Calculated properties

r2SCAN shifted to the HSE06 gap with spin–orbit coupling predicts that BaCaBi₄O₈ (space group R3m) has a calculated blueshift of the absorption onset from the bandgap of 0.45 eV, a threshold energy for direct absorption of 10 per micrometer of 2.98 eV, a coefficient of direct absorption for 589 nm light of 0.00 per μm and a η_max of an ideal 0.5 μm thick solar cell (direct transitions only) of 13.7 %. r2SCAN shifted to the HSE06 gap gives LiFePuO₆ (space group P4₂nm) a calculated blueshift of the absorption onset from the bandgap of 0.03 eV, a threshold energy for direct absorption of 10 per micrometer of 2.53 eV, a coefficient of direct absorption for 589 nm light of 0.00 per μm and a η_max of an ideal 0.5 μm thick solar cell (direct transitions only) of 12.5 %. r2SCAN+U shifted to the HSE06 gap predicts that Mn₂HfWO₈ (space group Cmmm) has a calculated blueshift of the absorption onset from the bandgap of 0.30 eV, a threshold energy for direct absorption of 10 per micrometer of 4.11 eV, a coefficient of direct absorption for 589 nm light of 0.00 per μm and a η_max of an ideal 0.5 μm thick solar cell (direct transitions only) of 4.1 %. r2SCAN shifted to the HSE06 gap predicts that LaInS3 (space group P21/m) has a calculated blueshift of the absorption onset from the bandgap of 0.34 eV, a threshold energy for direct absorption of 10 per micrometer of 3.30 eV, a coefficient of direct absorption for 589 nm light of 0.00 per μm and a η_max of an ideal 0.5 μm thick solar cell (direct transitions only) of 12.1 %. r2SCAN shifted to the HSE06 gap gives LiCaAs (space group Pnma) a calculated blueshift of the absorption onset from the bandgap of 0.53 eV, a threshold energy for direct absorption of 10 per micrometer of 2.86 eV, a coefficient of direct absorption for 589 nm light of 0.22 per μm and a η_max of an ideal 0.5 μm thick solar cell (direct transitions only) of 13.5 %. r2SCAN+rVV10 shifted to the HSE06 gap gives Rb₅LiSb₂ (space group P6₃/mmc) a calculated blueshift of the absorption onset from the bandgap of 0.42 eV, a threshold energy for direct absorption of 10 per micrometer of 2.01 eV, a coefficient of direct absorption for 589 nm light of 13 per μm and a η_max of an ideal 0.5 μm thick solar cell (direct transitions only) of 18.4 %. r2SCAN+U shifted to the HSE06 gap predicts that Fe₃O₂(PO₄)₂ (space group P2₁/c) has a calculated blueshift of the absorption onset from the bandgap of 0.02 eV, a threshold energy for direct absorption of 10 per micrometer of 2.21 eV, a coefficient of direct absorption for 589 nm light of 0.00 per μm and a η_max of an ideal 0.5 μm thick solar cell (direct transitions only) of 20.2 %. r2SCAN shifted to the HSE06 gap predicts that Cr₂(CN₂)₃ (space group R3̄c) has a calculated blueshift of the absorption onset from the bandgap of 0.07 eV, a threshold energy for direct absorption of 10 per micrometer of 3.07 eV, a coefficient of direct absorption for 589 nm light of 0.00 per μm and a η_max of an ideal 0.5 μm thick solar cell (direct transitions only) of 3.8 %. r2SCAN+rVV10 shifted to the HSE06 gap gives Rb₂Y₂Te₃S (space group P3m1) a calculated blueshift of the absorption onset from the bandgap of 0.97 eV, a threshold energy for direct absorption of 10 per micrometer of 2.89 eV, a coefficient of direct absorption for 589 nm light of 0.00 per μm and a η_max of an ideal 0.5 μm thick solar cell (direct transitions only) of 4.4 %. r2SCAN shifted to the HSE06 gap predicts that RbK₃Ru₂O₈ (space group P3̄m1) has a calculated blueshift of the absorption onset from the bandgap of 0.09 eV, a threshold energy for direct absorption of 10 per micrometer of 2.83 eV, a coefficient of direct absorption for 589 nm light of 0.00 per μm and a η_max of an ideal 0.5 μm thick solar cell (direct transitions only) of 6.4 %. r2SCAN+U shifted to the HSE06 gap predicts that V₂O₃F (space group Amm2) has a calculated blueshift of the absorption onset from the bandgap of 0.18 eV, a threshold energy for direct absorption of 10 per micrometer of 2.15 eV, a coefficient of direct absorption for 589 nm light of 2.2 per μm and a η_max of an ideal 0.5 μm thick solar cell (direct transitions only) of 18.5 %. r2SCAN+rVV10 shifted to the HSE06 gap predicts that Mg₄SiTe₆ (space group Cc) has a calculated blueshift of the absorption onset from the bandgap of 0.85 eV, a threshold energy for direct absorption of 10 per micrometer of 3.18 eV, a coefficient of direct absorption for 589 nm light of 0.73 per μm and a η_max of an ideal 0.5 μm thick solar cell (direct transitions only) of 14.4 %. r2SCAN shifted to the HSE06 gap predicts that Ba₂In₂O₅ (space group C2/c) has a calculated blueshift of the absorption onset from the bandgap of 0.53 eV, a threshold energy for direct absorption of 10 per micrometer of 3.83 eV, a coefficient of direct absorption for 589 nm light of 0.013 per μm and a η_max of an ideal 0.5 μm thick solar cell (direct transitions only) of 8.9 %. r2SCAN+rVV10 shifted to the HSE06 gap predicts that YAgPuS₄ (space group Imma) has a calculated blueshift of the absorption onset from the bandgap of 0.19 eV, a threshold energy for direct absorption of 10 per micrometer of 2.16 eV, a coefficient of direct absorption for 589 nm light of 6.9 per μm and a η_max of an ideal 0.5 μm thick solar cell (direct transitions only) of 24.6 %. r2SCAN shifted to the HSE06 gap gives CsNpOsO₆ (space group Imma) a calculated blueshift of the absorption onset from the bandgap of 0.11 eV, a threshold energy for direct absorption of 10 per micrometer of 1.79 eV and a η_max of an ideal 0.5 μm thick solar cell (direct transitions only) of 27.5 %. r2SCAN+rVV10 shifted to the HSE06 gap gives MgHg₃Te₄ (space group Pmn2₁) a calculated blueshift of the absorption onset from the bandgap of 0.06 eV, a threshold energy for direct absorption of 10 per micrometer of 2.26 eV, a coefficient of direct absorption for 589 nm light of 8.6 per μm and a η_max of an ideal 0.5 μm thick solar cell (direct transitions only) of 25.4 %. r2SCAN shifted to the HSE06 gap predicts that CuTcF₇ (space group C2/c) has a calculated blueshift of the absorption onset from the bandgap of 0.23 eV, a threshold energy for direct absorption of 10 per micrometer of 3.17 eV, a coefficient of direct absorption for 589 nm light of 0.00 per μm and a η_max of an ideal 0.5 μm thick solar cell (direct transitions only) of 7.6 %. r2SCAN+rVV10 shifted to the HSE06 gap predicts that KTl2GaI4 (space group P2/m) has a calculated blueshift of the absorption onset from the bandgap of 0.20 eV, a threshold energy for direct absorption of 10 per micrometer of 3.39 eV, a coefficient of direct absorption for 589 nm light of 0.00 per μm and a η_max of an ideal 0.5 μm thick solar cell (direct transitions only) of 8.4 %. r2SCAN shifted to the HSE06 gap predicts that MnCr2HfS6 (space group R3) has a calculated blueshift of the absorption onset from the bandgap of 0.55 eV, a threshold energy for direct absorption of 10 per micrometer of 2.12 eV, a coefficient of direct absorption for 589 nm light of 7.4 per μm and a η_max of an ideal 0.5 μm thick solar cell (direct transitions only) of 16.5 %. r2SCAN+rVV10 shifted to the HSE06 gap gives Rb₃LaCe₂Te₆ (space group C2/m) a calculated blueshift of the absorption onset from the bandgap of 1.33 eV, a threshold energy for direct absorption of 10 per micrometer of 4.03 eV, a coefficient of direct absorption for 589 nm light of 0.00 per μm and a η_max of an ideal 0.5 μm thick solar cell (direct transitions only) of 2.9 %. r2SCAN shifted to the HSE06 gap gives RaRhF5 (space group Immm) a calculated blueshift of the absorption onset from the bandgap of 0.29 eV, a threshold energy for direct absorption of 10 per micrometer of 6.98 eV, a coefficient of direct absorption for 589 nm light of 0.00 per μm and a η_max of an ideal 0.5 μm thick solar cell (direct transitions only) of 8.0 %. r2SCAN shifted to the HSE06 gap predicts that Pb₃O₄ (space group Pbam) has a calculated blueshift of the absorption onset from the bandgap of 0.72 eV, a threshold energy for direct absorption of 10 per micrometer of 3.35 eV, a coefficient of direct absorption for 589 nm light of 0.00 per μm and a η_max of an ideal 0.5 μm thick solar cell (direct transitions only) of 7.0 %. r2SCAN+rVV10 shifted to the HSE06 gap gives K2USnTe4 (space group P2/m) a calculated blueshift of the absorption onset from the bandgap of 0.37 eV, a threshold energy for direct absorption of 10 per micrometer of 2.24 eV, a coefficient of direct absorption for 589 nm light of 8.1 per μm and a η_max of an ideal 0.5 μm thick solar cell (direct transitions only) of 22.7 %. r2SCAN shifted to the HSE06 gap predicts that La₂AsH₃ (space group C2/m) has a calculated blueshift of the absorption onset from the bandgap of 0.31 eV, a threshold energy for direct absorption of 10 per micrometer of 1.98 eV, a coefficient of direct absorption for 589 nm light of 14 per μm and a η_max of an ideal 0.5 μm thick solar cell (direct transitions only) of 21.7 %.